* trigonal Ra2H2S in P-3m1: r2SCAN+rVV10 calculated band gap 2.6 eV